With r2SCAN + spin-orbit coupling, we obtain for CoKO₃Rb (P2₁/m) a magnetic anisotropy constant of 0.19 MJ/m³ and a magnetic anisotropy energy of 0.11 meV per magnetic atom.
With r2SCAN + spin-orbit coupling, we obtain for Sc2HfCo3 (P-3m1) a magnetic anisotropy constant of 0.90 MJ/m³, a magnetic anisotropy energy of 0.18 meV per magnetic atom and a spin magnetisation of 0.16 T.
With r2SCAN + spin-orbit coupling, we obtain for B₆Ba₂MnO₁₂ (R-3) a magnetic anisotropy constant of 0.011 MJ/m³, a magnetic anisotropy energy of 0.017 meV per magnetic atom and a spin magnetisation of 0.24 T.
With r2SCAN + spin-orbit coupling, we obtain for AsCMnNa₂O₇ (P2₁/m) a magnetic anisotropy constant of 0.43 MJ/m³, a magnetic anisotropy energy of 0.43 meV per magnetic atom, a magnetic anisotropy field of 3.7 T, a magnetic hardness parameter of 2.52, a bound on the energy product of 17 kJ/m³ and a spin magnetisation of 0.29 T.
With r2SCAN + spin-orbit coupling, we obtain for IrMn₂Te₆ (P-31m) a magnetic anisotropy constant of 1.66 MJ/m³ and a magnetic anisotropy energy of 1.2 meV per magnetic atom.
Calculations on Sc2CrGaC (P4/mmm) with r2SCAN + spin-orbit coupling yield a magnetic anisotropy constant of -0.33 MJ/m³ and a magnetic anisotropy energy of -0.17 meV per magnetic atom.
With r2SCAN + spin-orbit coupling, we obtain for MnIr2Ga4 (R-3m) a magnetic anisotropy constant of -2.11 MJ/m³, a magnetic anisotropy energy of -1.4 meV per magnetic atom and a spin magnetisation of 0.38 T.
With r2SCAN + spin-orbit coupling, we obtain for AgCrS₄Ta (Imma) a magnetic anisotropy constant of 0.18 MJ/m³, a magnetic anisotropy field of 1.5 T, a magnetic hardness parameter of 1.62, a bound on the energy product of 17 kJ/m³ and a spin magnetisation of 0.29 T.